- YCu9Si2 (I41/amd, tetragonal): DFT-r2SCAN unit cell volume 628.3 Å³, number of atoms in the cell 48, volume per atom 13.09 Å³
- C2MgN2Se2 (P21/c, monoclinic): rVV10 unit cell volume 276.0 Å³, number of atoms in the cell 14, volume per atom 19.71 Å³
- VNbCP (P-6m2): PET-MAD-S 1.6 (machine-learned potential) unit cell volume (Z = 2) 99.19 Å³
- ZrWIr6 (P-6m2, hexagonal): DFT-PBEsol unit cell volume 117.9 Å³, number of atoms in the cell 8, volume per atom 14.74 Å³
- Cr3C2N (P-62m, hexagonal): DFT-PBE (remark: doubtful) unit cell volume (Z = 1) 49.18 Å³, volume per atom 8.197 Å³
- CsAuS2 (P4/mbm, tetragonal): DFT-r2SCAN unit cell volume 236.4 Å³, number of atoms in the cell 8, volume per atom 29.55 Å³
- silver gallium telluride (P-4m2, tetragonal): MACE-MPA-0 (machine-learned potential) unit cell volume (4 atoms) 127.1 Å³
- Ba2ScTaO6 (Pmm2, orthorhombic): DFT-PBEsol unit cell volume 138.2 Å³, number of atoms in the cell 10
- GeSnO3 (Amm2, orthorhombic): DFT-PBE unit cell volume (Z = 2) 139.0 Å³
- SrRuSi (P4/nmm, tetragonal): DFT-r2SCAN unit cell volume 153.1 Å³, number of atoms in the cell 6, volume per atom 25.52 Å³
- TiSO (P21212): rVV10 unit cell volume 173.2 Å³, number of atoms in the cell 12, volume per atom 14.43 Å³
- Ca4SnO5 (P21/m, monoclinic): DFT-r2SCAN unit cell volume 1163 Å³, number of formula units Z 8
- Hf4Zn2Cd5 (P2/m, monoclinic): DFT-HSE06 unit cell volume (11 atoms) 222.9 Å³, volume per atom 20.27 Å³
- Cu2NiCo (P4/mmm, tetragonal): EAM (force field) unit cell volume (4 atoms) 45.52 Å³, volume per atom 11.38 Å³
- PbGeO4 (Cmmm, orthorhombic): DFT-PBE unit cell volume 145.6 Å³, number of formula units Z 2
- Sc3Zn8Al (R3m, rhombohedral): DFT-r2SCAN unit cell volume (hexagonal axes) 582.5 Å³, number of formula units Z 3